Computed values

| compound | space group | functional | result |
|---|---|---|---|
| tetragonal Ga2Cu4Ba | I4/mcm | r2SCAN meta-GGA | ⟨q_Bader⟩(Ba) 1.17 e; ⟨q_Bader⟩(Cu) -0.25 e; ⟨q_Bader⟩(Ga) -0.08 e |
| tetragonal Pt2YB2C | I4/mmm | r2SCAN meta-GGA | ⟨q_Bader⟩(Y) 1.93 e; ⟨q_Bader⟩(Pt) -0.67 e; ⟨q_Bader⟩(B) 0.99 e; ⟨q_Bader⟩(C) -2.58 e |